Simulation summary

OFF-framework SiO₂ (0 Ge, Cu sited at Ga) | r2SCAN-D4 | Eb(CO) 151 kJ mol⁻¹ | Eb(N2) 70.8 kJ mol⁻¹ | Eb(CO2) 43.0 kJ mol⁻¹ | maximum diameter of a sphere that can diffuse through 5.5 Å